Calculated properties

MgIn₂ (Cmmm)
functional: PBEsol
unit cell volume (6 atoms): 143.6 Å³

Ge₄SSe₂Te (Pm)
functional: rev-vdW-DF2
unit cell volume (8 atoms): 193.0 Å³
volume per atom: 24.12 Å³